Crystal & Symmetry & Functional & Result \\
\hline
Be2CuGaS4 & I-42m & HSE12s & unit cell volume 262.8 Å³; number of formula units Z 2 \\
ordered Hf$_{1.5}$Zr$_{0.5}$Se$_{3}$ & R-3 & PET-MAD-S 1.6 (machine-learned potential) & cell volume V (hexagonal axes, 30 atoms) 700.0 Å³ \\